NaLiHgTe$_{2}$ (I-4m2) was studied in AM05, where its unit cell volume equals 285.8 Å³ and its number of formula units Z equals 2.
Nb$_{2}$Pt$_{2}$S$_{7}$Te (Pm) was studied in rVV10, where its unit cell volume equals 264.3 Å³ and its number of formula units Z equals 1.